Calculations on NbWNO7 [Imm2] with DFT-r2SCAN yield a unit cell volume (20 atoms) of 244.8 Å³ and a volume per atom of 12.24 Å³.
Calculations on DyAlO3 (dysprosium aluminate) [R-3c] with DFT-PBEsol yield a unit cell volume (hexagonal axes, Z = 6) of 302.3 Å³.
Calculations on BaSbF7 [P-1] with DFT-r2SCAN yield a volume of the unit cell (18 atoms) of 267.1 Å³.
With DFT-r2SCAN, we obtain for Li8GdCu [P4/mmm] a unit-cell volume (20 atoms) of 413.2 Å³.
Calculations on LiSbTe2 [P-3m1] with DFT-PBEsol yield a volume of the unit cell (4 atoms) of 109.8 Å³.
With DFT-r2SCAN, we obtain for Sc3SeS2 [P6_3/mmc] a unit-cell volume of 222.8 Å³, a number of formula units Z of 2 and a volume per atom of 18.57 Å³.
With DFT-r2SCAN, we obtain for Nb5W4Cr [P4/mmm] a volume of the unit cell (Z = 1) of 164.3 Å³ and a volume per atom of 16.43 Å³.
Calculations on Ti2Rh [I4/mmm] with DFT-r2SCAN yield a cell volume (6 atoms) of 91.57 Å³.